Calculated properties

Within r2SCAN shifted to the HSE06 gap, RbBe4P3 (P4/mmm) is found to have a calculated onset above band gap of 0.25 eV, an onset of direct absorption at 10 per μm of 3.96 eV, a direct absorption at 589 nm of 3.0 per μm and an efficiency of an ideal solar cell 0.5 μm thick by direct absorption of 23.0 %.
PuIClF (R3m) was studied in r2SCAN+rVV10 shifted to the HSE06 gap, where its calculated onset above band gap equals 0.06 eV, its onset of direct absorption at 10 per μm equals 5.48 eV, its direct absorption at 589 nm equals 0.00 per μm and its efficiency of an ideal solar cell 0.5 μm thick by direct absorption equals 6.4 %.